With r2SCAN, we obtain for Rb2CmF6 [P-62m] a mh* (ab plane) of 34 m0 and a mh* along c of 9.9 m0.

With r2SCAN, we obtain for a thin film exposing the (100) face of CaMgGa2Al (thickness ≈ 11 Å, Ge substituted for the outermost Al) a mean density of states in a window of roughly ±0.2 eV centred on EF of 0.380 states/eV per atom.

Calculations on tetragonal BaCuGaGe2 [#119] with PBEsol yield a calculated E_gap of 0.0 eV.

With r2SCAN, we obtain for tetragonal RbCu4S3 [#123] a DOS at EF of 0.46 per eV per atom.

With HSE06, we obtain for a neutral O interstitial in orthorhombic CaTi2IrO8 [#65] (24-atom host supercell) a mean density of states in a window of roughly ±0.4 eV centred on EF of 0.286 states/eV per atom.

Calculations on orthorhombic V2NiSi2 [#71] with PET-OMat-S (machine-learned potential) yield a heat of formation of -0.5 eV/atom.

With r2SCAN, we obtain for orthorhombic Ga2TiO5 [#63] an elastic constant C44 of 69.2 GPa, an elastic constant C55 of 112 GPa and an elastic constant C66 of 57.0 GPa.

Calculations on orthorhombic FrCuThS3 [#63] with r2SCAN+rVV10 yield a principal EFG component Vzz at the Th site of 14.5 ×10²¹ V/m², an asymmetry parameter of the electric field gradient at Th of 0.65, a size of the Th NMR quadrupolar coupling CQ of 1089 MHz and a highest NQR transition frequency for Th of 305 MHz.

With r2SCAN, we obtain for orthorhombic MgIrSi [#62] a Fermi-level DOS projected onto Ir 5d orbitals (per eV per Ir atom) of 0.41 and a Fermi-level DOS projected onto Si 3p orbitals (per eV per Si atom) of 0.39.

With r2SCAN+rVV10, we obtain for orthorhombic SrThBr6 [#51] a band-gap shift per unit pressure of 38.7 meV/GPa, a calculated ∂Eg/∂(ln V) of -1.02 eV, a calculated direct-gap volume deformation potential aV of -0.70 eV and a B of 26.2 GPa.

With r2SCAN, we obtain for hexagonal Mg13GeO12 [#194] a V/N of 10 Å³ per atom.

With r2SCAN+D3(BJ), we obtain for a 2D sheet of tetragonal Cu2Bi2O2SSe [#99] (3L) an energy of cleavage of 2.7 J/m².

With r2SCAN+rVV10, we obtain for trigonal SrMg2Bi2(0001)/SiO2(101) (P4_12_12) a smallest cross-interface atomic separation of 1.95 angstrom and an interface dipole potential of -2.65 eV.

Calculations on KNaCoCl4 [P21/m] with r2SCAN+U+rVV10 yield a principal EFG component Vzz at the K site of -1.16 ×10²¹ V/m², an asymmetry parameter of the electric field gradient at K of 0.39, a size of the K NMR quadrupolar coupling CQ of 1.69 MHz, a highest NQR transition frequency for K of 0.865 MHz, a principal EFG component Vzz at the Na site of 0.43 ×10²¹ V/m² and an asymmetry parameter of the electric field gradient at Na of 0.97.

With PET-MAD-S 1.6 (machine-learned potential), we obtain for monoclinic BaLaCuSe3 [#11] an arithmetic mean of the Voigt and Reuss shear moduli of 22.57 GPa, a VRH Young's modulus of 57.58 GPa, a maximum phonon frequency at Γ (simulation cell) of 187.4 cm⁻¹, a Poisson's ratio νH in the Hill approximation of 0.275, an isotropic aggregate VP of 3.662 km/s and a shear sound speed (polycrystalline) of 2.039 km/s.

Calculations on rhombohedral CrP2S6 [#146] (300 K) with r2SCAN+rVV10 (remark: metallic, and in good metals electrons carry most of the heat; the lattice part leaves out scattering by electrons, so may be too high) yield a phonon thermal conductivity in the a direction inside one 100 nm grain of 6.7 W/m-K, a lattice thermal conductivity along the b axis within a single 100 nm grain of 6.7 W/m-K and a lattice thermal conductivity along the c axis within a single 100 nm grain of 1.1 W/m-K.

Calculations on tetragonal ZrRu4Al3 [#123] with r2SCAN yield an elastic constant C11 of 350 GPa, an elastic constant C12 of 131 GPa, an elastic constant C13 of 144 GPa, an elastic constant C33 of 348 GPa, an elastic constant C44 of 102 GPa and an elastic constant C66 of 102 GPa.

Calculations on the (311) face of tetragonal Ca2NiRh5B2 [#127] with PBEsol yield a γ_surf of 1.7 J/m².

Calculations on monoclinic K2Ba(NO2)4 [#12] with r2SCAN yield a calculated E_gap of 2.6 eV.

Calculations on monoclinic CuSeO3 [#12] with HSE06 yield a calculated E_gap of 3.3 eV. Experiment gives CuSeO3 (phase not stated) a band gap of 3.9 eV.

With r2SCAN+rVV10, we obtain for the (11-20) face of rhombohedral GaAlSb2 [#160] (outermost layer GaAlSb2, subsurface GaAlSb2) an isotropic part of the surface stress tensor (positive for tension) of 0.5 N/m.

With r2SCAN, we obtain for monoclinic K3Sm(PO4)2 [#11] a Δa/a0 in percent at a ΔV/V0 of 1% of 0.45, a relative change in lattice constant b (%) for a volume expansion of 1% of 0.35 and a percent c-axis strain at 1% volumetric strain of 0.20.

With r2SCAN, we obtain for tetragonal Ca2NiAgN [#123] a size of the N NMR quadrupolar coupling CQ of 0.209 MHz and a highest NQR transition frequency for N of 0.156 MHz.

With r2SCAN, we obtain for orthorhombic NaZnSiO3(OH) [#19] an energy above the ground-state hull of 0.0 meV/atom, a cohesive energy of the solid of 4.78 eV/atom and a density of 3.27 g/cm³.